Calculated properties

Task: estimate the r²SCAN+rVV10 result for R-3m BaGeF6(01-12) on F-43m GaAs(110).
Answer: work of separation 0.34 J/m², shortest distance across 2.20 Å and interface dipole -0.54 eV

Task: estimate the r²SCAN+rVV10 result for I-42m Zr3GeO8(101) on Fm-3m BaSe(100).
Answer: work of separation 1.41 J/m², shortest distance across 2.49 Å and interface dipole 0.379 eV

Q: What does r²SCAN+rVV10 give for Fm-3m Th(111) on P21/c Ba2TiO4(010) (remark: this method failed a lab check: work of separation)?
A: The work of separation is 0.84 J/m².

Q: What does r²SCAN+rVV10 give for TaRu(110) (P4/mmm) on top of Mg2PN3(100) (Cmc2_1) (remark: this method failed a lab check: work of separation)?
A: The work of separation is 2.10 J/m².

Task: estimate the r²SCAN+rVV10 result for BaCO3(001) (Pnma) on top of Cu2O(111) (Pn-3m).
Answer: work of separation 0.77 J/m², shortest distance across 1.88 Å and interface dipole -3.04 eV

Task: estimate the r²SCAN+rVV10 result for Pd(001) on Sr-ended SrHfO3(010) (orthorhombic perovskite structure) (remark: this method failed a lab check: a work of adhesion's change between two substrates).
Answer: work of separation 1.23 J/m², work of adhesion (at most twice the metal's surface energy) 1.23 J/m² and contact angle 115 degrees

Task: estimate the r²SCAN+rVV10 result for ZnSnSb2(100) (I-42d) on top of CuAlTe2(110) (I-42d).
Answer: work of separation 0.35 J/m², shortest distance across 2.49 Å and interface dipole -0.34 eV

Task: estimate the r²SCAN+rVV10 result for P-6m2 WC(11-20) on Fm-3m Cu(110), fit 4.
Answer: work of separation 3.40 J/m², shortest distance across 1.94 Å and contact potential 0.245 eV

Task: estimate the r²SCAN+rVV10 result for SrNb2O6(010) (P2_1/c) on top of CuGaS2(110) (I-42d).
Answer: work of separation 0.533 J/m², shortest distance across 1.92 Å and interface dipole -0.988 eV

Q: What does r²SCAN+rVV10 give for R-3m Pt3Te4(0001) on P61 In2Se3(10-10) (remark: this method failed a lab check: work of separation)?
A: The work of separation is 0.29 J/m².

Q: What does r²SCAN+rVV10 give for Pnma SrRuO3(010) on Ibam SiS2(110), fit 3 (remark: this method failed a lab check: work of separation)?
A: The work of separation is 0.701 J/m².

Task: estimate the r²SCAN+rVV10 result for P63/mmc PtSb(10-11) on Ccce AuSn4(010).
Answer: work of separation 1.59 J/m², shortest distance across 2.66 Å and contact potential 0.636 eV

Task: estimate the r²SCAN+rVV10 result for Pd5B2(100) (C2/c) on top of KErS2(10-14) (R-3m) (remark: this method failed a lab check: work of separation).
Answer: work of separation 1.24 J/m²

Task: estimate the r²SCAN+rVV10 result for Li3PO4(100) (Pnma) on top of ZnSiN2(100) (Pna2_1).
Answer: work of separation 2.00 J/m², shortest distance across 1.83 Å and interface dipole -2.60 eV

Task: estimate the r²SCAN+rVV10 result for RbH(100) (Fm-3m) on top of SnO2(100) (P4_2/mnm).
Answer: work of separation 0.340 J/m², shortest distance across 2.82 Å and interface dipole -2.20 eV

Task: estimate the r²SCAN+rVV10 result for Ni(001) in contact with TaN-ended TaN(0001) (ε-TaN type).
Answer: work of separation 3.11 J/m², work of adhesion (at most twice the metal's surface energy) 3.11 J/m², contact angle 86.1 degrees and spacing 1.87 Å